Simulation summary

Calculations on Ti2NbNi in Cmmm with MACE-MPA-0 (machine-learned potential) yield a unit cell volume (8 atoms) of 124.7 Å³ and a volume per atom of 15.59 Å³.
With HISS, we obtain for La2PtNiZn4 in Amm2 a volume of the unit cell of 314.4 Å³ and a number of formula units Z of 2.
With r²SCAN+rVV10, we obtain for Mn2Ga2S5 in P-3m1 a volume of the conventional unit cell (9 atoms) of 177.7 Å³.
With hybrid DFT (HSE06), we obtain for Ta4TiC2N3 in P3m1 a conventional cell volume of 107.8 Å³ and a number of formula units Z of 1.
With DFT (PBEsol), we obtain for rhombohedral Sb in R-3m a unit cell volume (hexagonal axes, 6 atoms) of 178.8 Å³.
With EAM (force field), we obtain for AgCu2Al3 in P2/m (remark: doubtful: it relaxed to a cell whose proportions differ from the given one's by over 8%) a cell volume of 91.88 Å³, a number of atoms in the cell of 6 and a volume per atom of 15.31 Å³.
With DFT (r2SCAN), we obtain for LaSc2Zn3 in P4/mmm a conventional cell volume of 125.0 Å³ and a number of formula units Z of 1.
Calculations on Mg3ZnO4 in Pm-3m with DFT (r2SCAN) yield a unit cell volume of 75.28 Å³ and a number of formula units Z of 1.